Crystal  Symmetry  Theory  C_v(50 K) [J/(mol K)]  C_v(100 K) [J/(mol K)]  C_v(200 K) [J/(mol K)]  C_v(298 K) [J/(mol K)]  C_v(600 K) [J/(mol K)]  C_v(1000 K) [J/(mol K)]  measured
FeZrF6  P-1  r2SCAN+U  44.0  95.2  147.2  170.4  191.2  196.0  -
tetragonal Zn3BeO4  I-42m  r2SCAN  22.4  56.8  111.2  145.6  182.4  192.8  -
monoclinic RbC2O2  C2/m  r2SCAN  30.0  50.0  67.5  79.0  102.0  114.0  -
tetragonal Sc5SiS4  I4/m  r2SCAN  33  114  197  223  242  247  -
laurionite-type Ba(OH)I  -  r2SCAN+rVV10  36.8  54.8  73.6  81.6  88.8  91.6  -
monoclinic Zr(C2O4)(OH)2  C2/c  r2SCAN  21  57  114  152  210  239  -
tetragonal LiBO2  -  r2SCAN  1.6  9.6  33.6  53.2  82.0  92.4  LiBO2 (P21/c): heat capacity 59.8 J/(mol K) (298.15 K)
tetragonal Cu2GaAlS4  I-4  r2SCAN  44.8  96.0  153.6  176.0  192.8  196.8  -
tetragonal SrHCl  P4/nmm  r2SCAN  18.3  36.9  48.0  54.9  66.9  71.7  -
hexagonal NaNbSeS  P63mc  r2SCAN  16.8  50.4  81.2  90.8  97.2  98.8  -
tetragonal Zr3Pd4Bi2Sb2  I-42m  r2SCAN  99  197  251  263  272  274  -
rhombohedral ordered CaSe0.5S0.5  R-3m  r2SCAN  11.2  30.2  43.4  46.8  49.0  49.6  -